DFT results

β-cristobalite silicon(IV) oxide (#122) by GW (G₀W₀@PBE) -> calculated band gap 8.93 eV [observed: SiO2 (amorphous): band gap = 9.3 eV (photoconductivity)]